{"formula": "SnPt5Si", "sg": "P4/mmm", "xc": "DFT-r2SCAN", "σ_abs/V for a small spherical nanoparticle in water at λ = 400–700 nm [μm²/μm³]": 12, "σ_abs/V for a small spherical nanoparticle in water at λ = 700–1350 nm [μm²/μm³]": 2.3}
{"formula": "SnAl5CaBa4", "sg": "P-6m2", "case": "neutral V_Al (3-fold site), 33-atom cell, from the pure elements", "xc": "BEEF-vdW", "remark": "doubtful: it includes the strain energy of another functional's geometry", "formation enthalpy [eV]": 1.11}
{"formula": "alpha-GaN", "case": "Ni_Ga", "xc": "r2SCAN with HSE06 band edges", "remark": "further charges may be stable", "zero-phonon line for hole capture in charge state -1 [eV]": 2.11, "dFC (hole capture, initial charge state -1) [eV]": 0.39, "average phonon energy for hole capture in charge state -1 [meV]": 68, "Huang–Rhys factor S (lower bound, hole capture, q = -1)": 5.8, "classical barrier height Eb for nonradiative h⁺ capture at q = -1 [eV]": 1.87, "free-to-bound emission peak (radiative hole capture, initial q = -1) [eV]": 1.72}
{"formula": "CuMoTeO6", "sg": "P21212", "xc": "r2SCAN+U+rVV10", "convex hull distance ΔE_hull [meV/atom]": 22, "mass per unit volume [g/cc]": 5.52, "formation energy per atom including spin-orbit coupling [eV per atom]": -1.398}
{"formula": "As2Te2S", "sg": "P-1", "case": "conduction electrons", "xc": "HSE06 with spin–orbit coupling", "thermopower at room temperature for a doping level of 1e+18 cm⁻³ [μV/K]": -471, "thermopower at room temperature for a doping level of 1e+19 cm⁻³ [μV/K]": -279, "thermopower at room temperature for a doping level of 1e+20 cm⁻³ [μV/K]": -125, "thermopower at room temperature for a doping level of 1e+21 cm⁻³ [μV/K]": -22}
{"formula": "PtTeSe4", "sg": "C2/m", "case": "Pt on Te's site, in the growth that favours it most", "xc": "r2SCAN+rVV10 with HSE06 band edges", "ΔEf(q = 0) with the Fermi energy at the VBM [eV]": -0.09}
{"formula": "Be2KCsBr6", "sg": "Cm", "case": "-0.75% biaxial strain in the (100) plane", "xc": "DFT-r2SCAN", "V/N [Å^3/atom]": 32.0}
{"formula": "GaY4N3", "sg": "P63/mmc", "case": "(21-30)-oriented surface", "xc": "DFT-r2SCAN", "surface energy [J m⁻²]": 1.46}
{"formula": "ScYNiSiO6", "sg": "R3", "xc": "DFT (LDA)", "largest local magnetic moment (spin contribution) [Bohr magnetons]": 1.539}
{"formula": "Mg4ZnSeS4", "sg": "R3m", "case": "temperature: 300, grain: 20", "xc": "DFT-r2SCAN", "r2SCAN Boltzmann-transport lattice thermal conductivity κl along the best-conducting direction at room temperature [W/(m·K)]": 20.25, "Tr(κL)/3 of the isotopically pure material at room temperature (BTE, r2SCAN functional) [W/(m·K)]": 16.72, "four-phonon contribution to the total scattering rate of heat-carrying phonons at room temperature (BTE, r2SCAN) [%]": 10.9, "phonon mean-free-path at a normalised accumulated thermal conductivity of 0.5 at room temperature (Peierls–Boltzmann equation, r²SCAN) [nm]": 44.9, "a-axis lattice thermal conductivity at room temperature (r2SCAN, phonon BTE) [W/(m·K)]": 20.25, "phonon thermal conductivity along b at room temperature from r²SCAN Boltzmann transport calculations [W/(m·K)]": 20.25}
{"formula": "RuBi4Cl2", "sg": "I4/m", "xc": "DFT-HSE06", "computed E_gap [eV]": 1.12}
{"formula": "KCa4B3O9", "sg": "Ama2", "xc": "DFT-r2SCAN", "Vzz(K) [×10²¹ V/m²]": -1.86, "asymmetry parameter of the electric field gradient at K": 0.06, "modulus of the potassium nuclear quadrupole coupling e²Qq/h [MHz]": 2.72, "highest NQR transition frequency for K [MHz]": 1.36}
{"formula": "BiGa3InNa3KSb15", "sg": "Pm", "xc": "r2SCAN+rVV10", "ΔHf [eV per atom]": -0.23}
{"formula": "HfAgKTe2Se", "sg": "P21/m", "xc": "r2SCAN+rVV10", "V/N [Å^3/atom]": 28.3}
{"formula": "Ag2Al2S3Te", "sg": "C2", "xc": "DFT-r2SCAN", "one-third of the trace of the high-frequency dielectric tensor": 5.887, "isotropically averaged refractive index n(λ → ∞)": 2.426}
{"formula": "KOsF6", "sg": "R-3", "xc": "DFT-r2SCAN", "computed E_gap [eV]": 2.26}